First-principles data

[PBEsol] V₄C₃O in Cmmm: cell volume V = 141.4 Å³, number of atoms in the cell = 16
[PBE+D3] In₆As₃Sb₂P in P31m: cell volume V (Z = 1) = 370.8 Å³
[PBEsol] BaSb₇O₉ in P4/mmm: cell volume V = 273.5 Å³, number of atoms in the cell = 17
[PBEsol] MgZnO₂ in P3m1: cell volume V = 47.43 Å³, number of formula units Z = 1
[GFN1-xTB (tight binding)] In₆PAs₅ in P3m1: cell volume V (Z = 1) = 334.2 Å³
[SevenNet-0 (machine-learned potential)] Ni₆Zn₂N in P4/mmm: cell volume V (9 atoms) = 99.12 Å³, volume per atom = 11.01 Å³
[PET-OMat-S (machine-learned potential)] CsSnClI₂ in P4/mmm: cell volume V (Z = 1) = 224.7 Å³
[r2SCAN] Ba2AlBiO6 in Fm-3m: cell volume V (40 atoms) = 536.9 Å³
[PBEsol] Mn2Ni12InGa in I4/mmm: cell volume V = 359.7 Å³, number of formula units Z = 2
[PBEsol] LaPtGe in P63/mmc: cell volume V = 133.4 Å³, number of formula units Z = 2
[r2SCAN] Pb₅Ge₃O₈ in Cm: cell volume V = 574.0 Å³, number of formula units Z = 2
[PBEsol] TiS in P6̄m2: cell volume V = 28.64 Å³, number of formula units Z = 1
[r2SCAN+D3(BJ)] Hf₄TiSnS₁₂ in P1̄: cell volume V (18 atoms) = 394.3 Å³
[HSE06] beta-K₂SO₄: cell volume V = 445.5 Å³, number of formula units Z = 4
[PBEsol] HfNb₃O₈ in Cmmm: cell volume V (24 atoms) = 284.8 Å³
[r2SCAN+U] CaMoF₆ in R3̄: cell volume V (hexagonal axes) = 391.2 Å³, number of formula units Z = 3
[PET-OMAD-S (machine-learned potential)] Ti₂SnO₆ in C222: cell volume V (Z = 2) = 374.4 Å³
[r2SCAN+rVV10] KLi₄BiI₂ in R3m: cell volume V (hexagonal axes, 24 atoms) = 732.2 Å³
[r2SCAN] V3Cr3W2 in C2: cell volume V (16 atoms) = 210.7 Å³
[MACE-MPA-0 (machine-learned potential)] GaB₂ in P6/mmm: cell volume V (3 atoms) = 28.46 Å³
[r2SCAN+U+rVV10] CoAl₂Br₈ in C2/m: cell volume V = 657.6 Å³, number of atoms in the cell = 22
[PBEsol] HfSn₃O₈ in C222: cell volume V = 332.1 Å³, number of atoms in the cell = 24, volume per atom = 13.84 Å³
[r2SCAN] Fe₂Pt₆Be in Fm3̄m: cell volume V (Z = 4) = 519.8 Å³, volume per atom = 14.44 Å³
[r2SCAN] YNi2In in R-3m: cell volume V (hexagonal axes, Z = 3) = 215.3 Å³